BaTeO₃ [P2₁/m, #11] by r²SCAN => B/G 2.07, P-wave velocity V_P 3.78 km s⁻¹, shear-wave speed c_s 2.05 km s⁻¹, average sound speed v_avg 2.28 km s⁻¹, θ_D 256 K, minimum phonon thermal conductivity 0.62 W/(m K)
LaRhF7 [P21/c] by r²SCAN => B/G 1.71, P-wave velocity V_P 3.97 km s⁻¹, shear-wave speed c_s 2.28 km s⁻¹, average sound speed v_avg 2.53 km s⁻¹, θ_D 301 K, minimum phonon thermal conductivity 0.76 W/(m K)
Ca₃Mg₂Cu₄ [C2/m, #12] by r²SCAN (remark: metallic, and in good metals electrons carry most of the heat) => B/G 2.66, P-wave velocity V_P 4.36 km s⁻¹, shear-wave speed c_s 2.18 km s⁻¹, average sound speed v_avg 2.45 km s⁻¹, θ_D 260 K, minimum phonon thermal conductivity 0.62 W/(m K)
C₁₆H₁₈O₃ [P2₁, #4] by r2SCAN+rVV10 => B/G 1.85, P-wave velocity V_P 4.21 km s⁻¹, shear-wave speed c_s 2.36 km s⁻¹, average sound speed v_avg 2.63 km s⁻¹, θ_D 390 K, minimum phonon thermal conductivity 1.2 W/(m K)
CrFe₂B₄ [Immm, #71] by r²SCAN (remark: metallic, and in good metals electrons carry most of the heat) => B/G 1.29, P-wave velocity V_P 8.97 km s⁻¹, shear-wave speed c_s 5.54 km s⁻¹, average sound speed v_avg 6.11 km s⁻¹, θ_D 915 K, minimum phonon thermal conductivity 2.8 W/(m K)
La2RuRh3Ge4 [P-4m2] by r²SCAN (remark: metallic, and in good metals electrons carry most of the heat) => B/G 1.74, P-wave velocity V_P 5.08 km s⁻¹, shear-wave speed c_s 2.90 km s⁻¹, average sound speed v_avg 3.22 km s⁻¹, θ_D 361 K, minimum phonon thermal conductivity 0.86 W/(m K)
CsPtO₂ [Cmcm, #63] by r2SCAN+rVV10 => B/G 2.69, P-wave velocity V_P 2.83 km s⁻¹, shear-wave speed c_s 1.41 km s⁻¹, average sound speed v_avg 1.58 km s⁻¹, θ_D 164 K, minimum phonon thermal conductivity 0.38 W/(m K)
Zr₂Au₃Al₂ [C2/m, #12] by r²SCAN (remark: metallic, and in good metals electrons carry most of the heat) => B/G 2.23, P-wave velocity V_P 4.57 km s⁻¹, shear-wave speed c_s 2.42 km s⁻¹, average sound speed v_avg 2.70 km s⁻¹, θ_D 306 K, minimum phonon thermal conductivity 0.76 W/(m K)
Hf₄C₂SbS [P6̄m2, #187] by r²SCAN (remark: metallic, and in good metals electrons carry most of the heat) => B/G 1.87, P-wave velocity V_P 4.98 km s⁻¹, shear-wave speed c_s 2.79 km s⁻¹, average sound speed v_avg 3.10 km s⁻¹, θ_D 366 K, minimum phonon thermal conductivity 0.92 W/(m K)
FeCl₂ [C2/m, #12] by r2SCAN+U+rVV10 => B/G 2.87, P-wave velocity V_P 3.45 km s⁻¹, shear-wave speed c_s 1.68 km s⁻¹, average sound speed v_avg 1.89 km s⁻¹, θ_D 202 K, minimum phonon thermal conductivity 0.49 W/(m K) [measured: FeCl2 (R-3m): Debye temperature 210 K (effective value, from Fe-57 recoil-free fraction, Mössbauer Debye-Waller factor)]
BaMg₂(AsO₄)₂ [R3̄, #148] by r²SCAN => B/G 1.38, P-wave velocity V_P 5.31 km s⁻¹, shear-wave speed c_s 3.22 km s⁻¹, average sound speed v_avg 3.56 km s⁻¹, θ_D 451 K, minimum phonon thermal conductivity 1.2 W/(m K)
Ho(SeO3)Cl [Pnma] by r²SCAN => B/G 1.95, P-wave velocity V_P 3.92 km s⁻¹, shear-wave speed c_s 2.16 km s⁻¹, average sound speed v_avg 2.41 km s⁻¹, θ_D 272 K, minimum phonon thermal conductivity 0.66 W/(m K)
Sr2RuIrSi2 [P-4m2] by r²SCAN (remark: metallic, and in good metals electrons carry most of the heat) => B/G 1.13, P-wave velocity V_P 3.79 km s⁻¹, shear-wave speed c_s 2.41 km s⁻¹, average sound speed v_avg 2.65 km s⁻¹, θ_D 271 K, minimum phonon thermal conductivity 0.56 W/(m K)
MnSb2S4 [Pnma] by r²SCAN => B/G 1.56, P-wave velocity V_P 3.55 km s⁻¹, shear-wave speed c_s 2.09 km s⁻¹, average sound speed v_avg 2.31 km s⁻¹, θ_D 242 K, minimum phonon thermal conductivity 0.53 W/(m K)
La₂PdAu₃Sn₂ [P3m1, #156] by r²SCAN (remark: metallic, and in good metals electrons carry most of the heat) => B/G 3.69, P-wave velocity V_P 3.35 km s⁻¹, shear-wave speed c_s 1.50 km s⁻¹, average sound speed v_avg 1.69 km s⁻¹, θ_D 175 K, minimum phonon thermal conductivity 0.43 W/(m K)
La₂Co₄Ge₃Sb [P4mm, #99] by r²SCAN (remark: metallic, and in good metals electrons carry most of the heat) => B/G 1.62, P-wave velocity V_P 4.86 km s⁻¹, shear-wave speed c_s 2.83 km s⁻¹, average sound speed v_avg 3.14 km s⁻¹, θ_D 355 K, minimum phonon thermal conductivity 0.85 W/(m K)